Simulation summary

r2SCAN+U+rVV10 run on Cs3Rb3VI8 (R-3m) finished: distance to the convex hull = 67 meV/atom, calculated density = 3.61 g cm⁻³, formation energy with SOC = -1.487 eV/atom
r2SCAN+U run on Mg₂FeTaO₆ (R3) finished: spontaneous polarization = 88.5 μC cm⁻², upper limit of the energy barrier to polarisation reversal = 79.9 meV/atom, upper bound on the polar well depth = 47.9 meV/atom, ideal polarisation reversal field (upper limit) = 47.3 MV/cm, excess energy of the non-polar reference phase over the polar crystal = 47.9 meV/atom